Task: estimate the MS2 result for NaCO3 (R-3c, rhombohedral).
Answer: formation energy -1.34 eV/atom

Q: What does HSE06 give for the (0 1 0) facet of titanium tantalum oxide TiTaO4 (P2/c, monoclinic) (5.6 Å thick layer)?
A: The surface EA is 3.20 eV.

Task: estimate the PET-OMat, anharmonic (SCPH), on a structure that the potential relaxed and DFT didn't result for the lanthanum iridium oxide LaIrO4 (P21/c, monoclinic) (temperature: 300).
Answer: static ω_min in the supercell (SCPH, ML potential, T = 300 K) 12 cm-1, SCPH static frequency of the lowest cell-doubling phonon at 300 K with an MLIP 12 cm-1, lattice anharmonicity σ for thermal plus zero-point displacements at 300 K by SCPH with a machine-learning force field 0.24, MLIP-based SCPH lattice vibrational free energy at 300 K 23.2 meV/atom, lowest temperature of dynamical stability from SCPH with an MLIP 100 K and anharmonicity score at 300 K for classical nuclei from SCPH with an ML potential 0.22

Task: estimate the r2SCAN+U result for NiTiTaO6 (P42nm).
Answer: largest spin magnetic moment in an atom-centered sphere 1.05 Bohr magnetons and ΔE (lowest non-altermagnetic order minus lowest altermagnetic order) -17 meV per magnetic atom